Simulation summary

According to r²SCAN+rVV10, LiInThBr6 (P-31c) has a me* (DOS) of 31 m₀, an electron effective density of states (Nc) at 300 K of 4.4e+21 per cm³, a CB1–CB2 separation of 0.00 eV, an effective mass (holes) of 0.79 m₀, a density-of-states mass md* for holes of 0.76 m₀ and a hole effective density of states (Nv) at 300 K of 1.7e+19 per cm³.